1. TaAgAl (Imma): MACE-MPA-0 (machine-learned potential) conventional cell volume (12 atoms) 197.2 Å³, volume per atom 16.43 Å³
2. Mg₂SO (#65): r²SCAN conventional cell volume 277.4 Å³, number of formula units Z 4, volume per atom 17.34 Å³
3. Ni₂PtAl₃ (#156): r²SCAN conventional cell volume 80.41 Å³, number of formula units Z 1
4. Pd₃Al (#127): GGA-PBEsol conventional cell volume 114.5 Å³, number of atoms in the cell 8